DFT results

formula  space group  system  functional  result
W  Pm$\bar{3}$n  Co at a substitutional site (CoW) (14-fold site), 1 in 32  DFT-HSE06  density of states within about 0.4 eV of the Fermi level 0.296 states/eV per atom; spin polarisation near the Fermi level 4.42 %; net spin moment of the cell 2.702 μB; largest spin moment on one atom 2.283 μB
WAs2  C2/m  Pt substituting for W, 8.33% Pt  mBEEF  density of states within about 0.4 eV of the Fermi level 0.380 states/eV per atom